| Compound | Space group | Functional | Remark | Unit cell volume (16 atoms) [Å³] |
|---|---|---|---|---|
| SCl | Aea2 | LDA | doubtful: it relaxed to a cell whose proportions differ from the given one's by over 8% | 358.0 |